Calculated properties

r2SCAN+rVV10 shifted to the HSE06 gap gives orthorhombic TlK₂Br₃ [Immm, no. 71] a direct absorption edge (α = 1 μm⁻¹) of 4.47 eV, a calculated absorption onset relative to the band gap of 0.03 eV, a direct absorption edge (α = 10 μm⁻¹) of 4.49 eV, an absorption coefficient at 589 nm from direct transitions of 0.00 per μm and a maximum theoretical PV efficiency for a 0.5-micrometer-thick absorber (direct absorption only) of 0.0 %.
r2SCAN+U+rVV10 shifted to the HSE06 gap gives tetragonal V₃As₂O₉ [P4bm, no. 100] a direct absorption edge (α = 1 μm⁻¹) of 3.99 eV, a calculated absorption onset relative to the band gap of 0.28 eV, a direct absorption edge (α = 10 μm⁻¹) of 4.51 eV, an absorption coefficient at 589 nm from direct transitions of 0.00 per μm and a maximum theoretical PV efficiency for a 0.5-micrometer-thick absorber (direct absorption only) of 0.0 %.
r2SCAN shifted to the HSE06 gap predicts that tetragonal Mn₂Sr₂OSe₂F₂ [I4/mmm, no. 139] has a direct absorption edge (α = 1 μm⁻¹) of 3.26 eV, a calculated absorption onset relative to the band gap of 0.51 eV, a direct absorption edge (α = 10 μm⁻¹) of 3.56 eV, an absorption coefficient at 589 nm from direct transitions of 0.00 per μm and a maximum theoretical PV efficiency for a 0.5-micrometer-thick absorber (direct absorption only) of 2.1 %.
r2SCAN+U shifted to the HSE06 gap gives orthorhombic VK₃Si₂O₇ [Cmcm, no. 63] a direct absorption edge (α = 1 μm⁻¹) of 4.74 eV, a calculated absorption onset relative to the band gap of 1.64 eV, a direct absorption edge (α = 10 μm⁻¹) of 5.36 eV, an absorption coefficient at 589 nm from direct transitions of 0.00 per μm and a maximum theoretical PV efficiency for a 0.5-micrometer-thick absorber (direct absorption only) of 0.2 %.
r2SCAN shifted to the HSE06 gap predicts that BaVSbO6 [P-31c] has a direct absorption edge (α = 1 μm⁻¹) of 3.44 eV, a calculated absorption onset relative to the band gap of 0.29 eV, a direct absorption edge (α = 10 μm⁻¹) of 3.84 eV, an absorption coefficient at 589 nm from direct transitions of 0.00 per μm and a maximum theoretical PV efficiency for a 0.5-micrometer-thick absorber (direct absorption only) of 1.5 %.
r2SCAN+rVV10 shifted to the HSE06 gap gives C4H5N3O2 [P21/c] a direct absorption edge (α = 1 μm⁻¹) of 5.18 eV, a calculated absorption onset relative to the band gap of 0.00 eV, a direct absorption edge (α = 10 μm⁻¹) of 5.22 eV, an absorption coefficient at 589 nm from direct transitions of 0.00 per μm and a maximum theoretical PV efficiency for a 0.5-micrometer-thick absorber (direct absorption only) of 0.0 %.
r2SCAN shifted to the HSE06 gap gives monoclinic ordered K₀.₅Li₀.₅PO₃ [C2/c, no. 15] a direct absorption edge (α = 1 μm⁻¹) of 8.15 eV, a calculated absorption onset relative to the band gap of 0.84 eV, a direct absorption edge (α = 10 μm⁻¹) of 9.23 eV, an absorption coefficient at 589 nm from direct transitions of 0.00 per μm and a maximum theoretical PV efficiency for a 0.5-micrometer-thick absorber (direct absorption only) of 0.0 %.
r2SCAN shifted to the HSE06 gap + spin-orbit coupling gives orthorhombic BiCl₃ [Pnma, no. 62] a direct absorption edge (α = 1 μm⁻¹) of 3.65 eV, a calculated absorption onset relative to the band gap of 0.11 eV, a direct absorption edge (α = 10 μm⁻¹) of 3.73 eV, an absorption coefficient at 589 nm from direct transitions of 0.00 per μm and a maximum theoretical PV efficiency for a 0.5-micrometer-thick absorber (direct absorption only) of 0.7 %.